[HSE06 + SOC] SnP3 in #166, p-type carriers: thermoelectric power at 300 K and a carrier density of 1e+18 cm⁻³ = 2 uV/K, thermoelectric power at 300 K and a carrier density of 1e+19 cm⁻³ = 2 uV/K, thermoelectric power at 300 K and a carrier density of 1e+20 cm⁻³ = 2 uV/K, thermoelectric power at 300 K and a carrier density of 1e+21 cm⁻³ = 2 uV/K
[r2SCAN] YNbO4 in #141: lowest optical-branch frequency at the BZ center (negative for an imaginary mode) = 87.25 cm⁻¹, lattice thermal conductivity at 300 K, averaged over x, y and z = 3.576 W m-1 K-1, phonon thermal conductivity perpendicular to the c-axis at 300 K = 3.464 W m-1 K-1, c-axis component of the lattice thermal conductivity tensor at 300 K = 3.801 W m-1 K-1, Tr(κL)/3 at 300 K with zero isotopic mass variance = 3.578 W m-1 K-1
[r2SCAN] WO3 in Pbcn: volumetric mass density = 7.13 g/cm3 [experiment: density 7160 kg/m³, or 7.16 g/cm³ (orthorhombic, 298 K)]
[r2SCAN] EuCuGa3 in #107: closest Cu–Ga contact distance = 2.40 Å, closest Eu–Ga contact distance = 3.17 Å
[r2SCAN] LiAgS4O14 in #2: hole effective mass at 14° from [111] = 13 m_e, hole effective mass at 18° from [11−1] = 21 m_e, hole effective mass at 11° from [1−10] = 31 m_e
[PBEsol] Hf2PbC MAX phase, +1.5% biaxial strain in the (0001) plane (remark: without LO-TO splitting): highest phonon wavenumber at q = 0 (without LO–TO splitting) = 581 cm⁻¹
[r2SCAN] Sr4MgFe2O6S2 in #115: electron density-of-states effective mass = 13 m_e, effective density of states at the conduction band edge at 300 K = 1.2e+21 cm⁻³, energy offset of the next same-spin conduction band = 0.00 eV, hole effective mass mh* = 1.9 m_e, valence band DOS mass = 4.1 m_e, effective density of states for holes at T = 300 K = 2.1e+20 cm⁻³
[r2SCAN] Pb2NbO2(SeO3)2Cl in #4 (remark: signs depend on the cell's orientation): e14 component of the piezoelectric stress tensor = 0.20 C/m², e16 component of the piezoelectric stress tensor = 0.18 C/m², e21 component of the piezoelectric stress tensor = 0.25 C/m², e22 component of the piezoelectric stress tensor = 1.03 C/m², e23 component of the piezoelectric stress tensor = 0.45 C/m², e25 component of the piezoelectric stress tensor = 0.15 C/m²
[HSE06] wurtzite GaN in P63mc, Si on Ga's site next to interstitial N (remark: shallow levels aren't counted): most positive stable net charge = 2 e, most negative stable charge state = 0 e
[r2SCAN] HfGe in Cmcm, no spin: cell volume per atom = 18.1 Å^3/atom
[r2SCAN] Pd2CuZn3 in #164: EFG tensor eigenvalue Vzz for Cu = 0.24 ×10²¹ V/m², η of the EFG at Cu = 0.00, absolute value of eQV_zz/h at the copper nucleus = 1.28 MHz, highest ν_NQR(Cu) = 0.642 MHz
[r2SCAN+rVV10 with HSE06 band edges] BiSiTe3 in R-3, interstitial H, in the growth that favours it most: formation energy E_f of the defect with charge +1 for a Fermi level at the top of the valence band = 1.28 eV, formation energy E_f of the defect with charge -1 for a Fermi level at the top of the valence band = 2.11 eV
[EAM (force field)] AgAl7 in P-1: lowest optical-branch frequency at the BZ center (negative for an imaginary mode) = 95.38 cm⁻¹
[r2SCAN] Sc6Al2O in #225 (remark: the magnetic order is undecided): net magnetization = 0.00 μB/atom
[r2SCAN with HSE06 band edges] AgGeSiP3 in #8, vacancy on the Ge sublattice (V_Ge), in the growth that favours it most (remark: further charges may be stable): formation energy with the Fermi level at midgap = 1.04 eV
[MACE-MPA-0 (machine-learned potential)] Nb5Ni2 in #139, on the lattice of Nb5Pd2: bulk modulus K = 123 GPa